Within r2SCAN+rVV10, OSnSrTe (space group Pbcm) is found to have an EFG V$_{zz}$ (O) of 6.66 ×10²¹ V/m², an EFG asymmetry (O) of 0.32, an unsigned quadrupole coupling constant (QCC) of O of 4.12 MHz, a highest-frequency O NQR line of 1.21 MHz, an EFG V$_{zz}$ (Te) of 25.9 ×10²¹ V/m² and an EFG asymmetry (Te) of 0.35. GeScTe (space group P4/nmm) was studied in r²SCAN, where its EFG V$_{zz}$ (Sc) equals 0.98 ×10²¹ V/m², its EFG asymmetry (Sc) equals 0.00, its unsigned quadrupole coupling constant (QCC) of Sc equals 5.21 MHz, its highest-frequency Sc NQR line equals 1.12 MHz, its EFG V$_{zz}$ (Ge) equals -13.9 ×10²¹ V/m² and its EFG asymmetry (Ge) equals 0.00. Br$_6$CoTl$_4$ (space group Cc) was studied in r2SCAN+U+rVV10, where its EFG V$_{zz}$ (Co) equals 2.07 ×10²¹ V/m², its EFG asymmetry (Co) equals 0.91, its unsigned quadrupole coupling constant (QCC) of Co equals 21.0 MHz and its highest-frequency Co NQR line equals 4.11 MHz. CoCuNNi$_2$ (space group P4/mmm) was studied in r²SCAN, where its EFG V$_{zz}$ (Co) equals -6.57 ×10²¹ V/m², its EFG asymmetry (Co) equals 0.00, its unsigned quadrupole coupling constant (QCC) of Co equals 66.8 MHz, its highest-frequency Co NQR line equals 14.3 MHz, its EFG V$_{zz}$ (Ni) equals 2.77 ×10²¹ V/m² and its EFG asymmetry (Ni) equals 0.97. Within r²SCAN, Al$_3$PtU$_2$ (space group P6$_3$/mmc) is found to have an EFG V$_{zz}$ (Al) of 1.83 ×10²¹ V/m², an EFG asymmetry (Al) of 0.20, an unsigned quadrupole coupling constant (QCC) of Al of 6.49 MHz and a highest-frequency Al NQR line of 1.93 MHz. CsNaLaCl5 (space group C2/c) was studied in r2SCAN+rVV10, where its EFG V$_{zz}$ (Cs) equals 6.00 ×10²¹ V/m², its EFG asymmetry (Cs) equals 0.89, its unsigned quadrupole coupling constant (QCC) of Cs equals 0.498 MHz, its highest-frequency Cs NQR line equals 0.098 MHz, its EFG V$_{zz}$ (Na) equals 0.71 ×10²¹ V/m² and its EFG asymmetry (Na) equals 0.49. Within r²SCAN, HfRu$_2$Y (space group P4/mmm) is found to have an EFG V$_{zz}$ (Ru) of 1.93 ×10²¹ V/m², an EFG asymmetry (Ru) of 0.91, an unsigned quadrupole coupling constant (QCC) of Ru of 21.5 MHz and a highest-frequency Ru NQR line of 5.76 MHz. Co$_3$H$_2$K$_2$O$_{10}$V$_2$ (space group C2/m) was studied in r2SCAN+U, where its EFG V$_{zz}$ (K) equals 2.13 ×10²¹ V/m², its EFG asymmetry (K) equals 0.95, its unsigned quadrupole coupling constant (QCC) of K equals 3.11 MHz, its highest-frequency K NQR line equals 1.77 MHz, its EFG V$_{zz}$ (V) equals -0.37 ×10²¹ V/m² and its EFG asymmetry (V) equals 0.11. Within r²SCAN, Co4Ni3 (space group P63/m) is found to have an EFG V$_{zz}$ (Ni) of -0.85 ×10²¹ V/m², an EFG asymmetry (Ni) of 0.54, an unsigned quadrupole coupling constant (QCC) of Ni of 3.32 MHz and a highest-frequency Ni NQR line of 1.74 MHz. Li$_3$Sb$_2$Sm (space group P$\bar{3}$m1) was studied in r²SCAN, where its EFG V$_{zz}$ (Sb) equals 0.91 ×10²¹ V/m², its EFG asymmetry (Sb) equals 0.00, its unsigned quadrupole coupling constant (QCC) of Sb equals 12.0 MHz and its highest-frequency Sb NQR line equals 3.59 MHz. BCoSr (space group P4/nmm) was studied in r2SCAN+rVV10, where its EFG V$_{zz}$ (Sr) equals -9.06 ×10²¹ V/m², its EFG asymmetry (Sr) equals 0.00, its unsigned quadrupole coupling constant (QCC) of Sr equals 66.8 MHz, its highest-frequency Sr NQR line equals 11.1 MHz, its EFG V$_{zz}$ (Co) equals 2.09 ×10²¹ V/m² and its EFG asymmetry (Co) equals 0.00. Within r²SCAN, AsPRh$_4$ (space group R$\bar{3}$m) is found to have an EFG V$_{zz}$ (As) of 1.85 ×10²¹ V/m², an EFG asymmetry (As) of 0.00, an unsigned quadrupole coupling constant (QCC) of As of 13.9 MHz, a highest-frequency As NQR line of 6.97 MHz, an EFG V$_{zz}$ (P) of -0.97 ×10²¹ V/m² and an EFG asymmetry (P) of 0.00. Within r²SCAN, Cu$_4$Rh$_3$Zr$_2$ (space group C2/m) is found to have an EFG V$_{zz}$ (Zr) of 2.81 ×10²¹ V/m², an EFG asymmetry (Zr) of 0.91, an unsigned quadrupole coupling constant (QCC) of Zr of 12.0 MHz and a highest-frequency Zr NQR line of 3.21 MHz. Within r²SCAN, Al$_2$Au$_8$Cu (space group P$\bar{1}$) is found to have an EFG V$_{zz}$ (Cu) of 2.52 ×10²¹ V/m², an EFG asymmetry (Cu) of 0.19, an unsigned quadrupole coupling constant (QCC) of Cu of 13.4 MHz, a highest-frequency Cu NQR line of 6.75 MHz, an EFG V$_{zz}$ (Al) of 0.86 ×10²¹ V/m² and an EFG asymmetry (Al) of 0.86. Within r²SCAN, AsLaNi$_2$P (space group P4/nmm) is found to have an EFG V$_{zz}$ (La) of 2.29 ×10²¹ V/m², an EFG asymmetry (La) of 0.00, an unsigned quadrupole coupling constant (QCC) of La of 11.4 MHz, a highest-frequency La NQR line of 2.45 MHz, an EFG V$_{zz}$ (As) of -13.6 ×10²¹ V/m² and an EFG asymmetry (As) of 0.00. LaNiSi$_3$ (space group I4mm) was studied in r²SCAN, where its EFG V$_{zz}$ (La) equals 3.22 ×10²¹ V/m², its EFG asymmetry (La) equals 0.00, its unsigned quadrupole coupling constant (QCC) of La equals 16.1 MHz, its highest-frequency La NQR line equals 3.44 MHz, its EFG V$_{zz}$ (Ni) equals -0.67 ×10²¹ V/m² and its EFG asymmetry (Ni) equals 0.00. Ga$_{12}$GeY$_4$ (space group Im$\bar{3}$m) was studied in r²SCAN, where its EFG V$_{zz}$ (Y) equals 5.44 ×10²¹ V/m², its EFG asymmetry (Y) equals 0.00 and its EFG V$_{zz}$ (Ge) equals 0.00 ×10²¹ V/m². Within r2SCAN+rVV10, K2Pb3Br8 (space group C2/m) is found to have an EFG V$_{zz}$ (K) of -0.73 ×10²¹ V/m², an EFG asymmetry (K) of 0.26, an unsigned quadrupole coupling constant (QCC) of K of 1.06 MHz and a highest-frequency K NQR line of 0.537 MHz. AuCuHf$_4$ (space group P4/mmm) was studied in r²SCAN, where its EFG V$_{zz}$ (Cu) equals -4.97 ×10²¹ V/m², its EFG asymmetry (Cu) equals 0.00, its unsigned quadrupole coupling constant (QCC) of Cu equals 26.4 MHz and its highest-frequency Cu NQR line equals 13.2 MHz. FeRhAl2 (space group I4/mmm) was studied in r²SCAN, where its EFG V$_{zz}$ (Fe) equals -4.16 ×10²¹ V/m², its EFG asymmetry (Fe) equals 0.00, its EFG V$_{zz}$ (Rh) equals 4.00 ×10²¹ V/m², its EFG asymmetry (Rh) equals 0.00, its EFG V$_{zz}$ (Al) equals -0.47 ×10²¹ V/m² and its EFG asymmetry (Al) equals 0.00. Within r²SCAN, Ag$_8$Se (space group I4/mmm) is found to have an EFG V$_{zz}$ (Se) of -7.37 ×10²¹ V/m² and an EFG asymmetry (Se) of 0.00. Ca$_2$O$_6$RhTi (space group P2$_1$/c) was studied in r²SCAN, where its EFG V$_{zz}$ (Ti) equals -0.67 ×10²¹ V/m², its EFG asymmetry (Ti) equals 0.80, its unsigned quadrupole coupling constant (QCC) of Ti equals 3.99 MHz and its highest-frequency Ti NQR line equals 0.796 MHz. Within r²SCAN, O$_5$TaV (space group P4/n) is found to have an EFG V$_{zz}$ (Ta) of -13.5 ×10²¹ V/m², an EFG asymmetry (Ta) of 0.00, an unsigned quadrupole coupling constant (QCC) of Ta of 1038 MHz, a highest-frequency Ta NQR line of 223 MHz, an EFG V$_{zz}$ (V) of 2.78 ×10²¹ V/m² and an EFG asymmetry (V) of 0.00. SrAu6Zn6 (space group Immm) was studied in r²SCAN, where its EFG V$_{zz}$ (Sr) equals -1.05 ×10²¹ V/m², its EFG asymmetry (Sr) equals 0.77, its unsigned quadrupole coupling constant (QCC) of Sr equals 7.77 MHz and its highest-frequency Sr NQR line equals 1.23 MHz. F$_6$FeLi (space group P4$_2$nm) was studied in r2SCAN+U, where its EFG V$_{zz}$ (Li) equals 0.037 ×10²¹ V/m², its EFG asymmetry (Li) equals 0.80, its unsigned quadrupole coupling constant (QCC) of Li equals 0.035 MHz, its highest-frequency Li NQR line equals 0.019 MHz, its EFG V$_{zz}$ (Fe) equals 0.43 ×10²¹ V/m² and its EFG asymmetry (Fe) equals 0.27. Lu3TlN (space group Pm-3m) was studied in r²SCAN, where its EFG V$_{zz}$ (Lu) equals -37.5 ×10²¹ V/m², its EFG asymmetry (Lu) equals 0.00, its unsigned quadrupole coupling constant (QCC) of Lu equals 3162 MHz, its highest-frequency Lu NQR line equals 677 MHz, its EFG V$_{zz}$ (Tl) equals 0.00 ×10²¹ V/m² and its EFG V$_{zz}$ (N) equals 0.00 ×10²¹ V/m². Al$_4$CdS$_7$ (space group Pmn2$_1$) was studied in r2SCAN+rVV10, where its EFG V$_{zz}$ (Cd) equals 25.0 ×10²¹ V/m² and its EFG asymmetry (Cd) equals 0.07. Within r²SCAN, A15 AlMo$_3$ is found to have an EFG V$_{zz}$ (Mo) of 11.2 ×10²¹ V/m², an EFG asymmetry (Mo) of 0.00, an unsigned quadrupole coupling constant (QCC) of Mo of 5.96 MHz, a highest-frequency Mo NQR line of 1.79 MHz and an EFG V$_{zz}$ (Al) of 0.00 ×10²¹ V/m². Within r²SCAN, La$_2$Rh$_2$Sn (space group P4/mbm) is found to have an EFG V$_{zz}$ (La) of -7.61 ×10²¹ V/m², an EFG asymmetry (La) of 0.92, an unsigned quadrupole coupling constant (QCC) of La of 37.9 MHz, a highest-frequency La NQR line of 7.39 MHz, an EFG V$_{zz}$ (Rh) of 11.7 ×10²¹ V/m² and an EFG asymmetry (Rh) of 0.54. Within r²SCAN, AgRh$_2$Sr$_5$ (space group I4/mcm) is found to have an EFG V$_{zz}$ (Rh) of -2.26 ×10²¹ V/m², an EFG asymmetry (Rh) of 0.37, an EFG V$_{zz}$ (Ag) of -1.64 ×10²¹ V/m² and an EFG asymmetry (Ag) of 0.00. Within r²SCAN, BaO$_4$Rb$_2$Th (space group P2/m) is found to have an EFG V$_{zz}$ (Ba) of 22.8 ×10²¹ V/m², an EFG asymmetry (Ba) of 0.76, an unsigned quadrupole coupling constant (QCC) of Ba of 130 MHz, a highest-frequency Ba NQR line of 71.1 MHz, an EFG V$_{zz}$ (Th) of 54.1 ×10²¹ V/m² and an EFG asymmetry (Th) of 0.21. Al$_5$Cr$_2$Hf (space group I4/mmm) was studied in r²SCAN, where its EFG V$_{zz}$ (Hf) equals 0.12 ×10²¹ V/m², its unsigned quadrupole coupling constant (QCC) of Hf equals 9.94 MHz, its EFG V$_{zz}$ (Cr) equals 4.29 ×10²¹ V/m² and its EFG asymmetry (Cr) equals 0.00.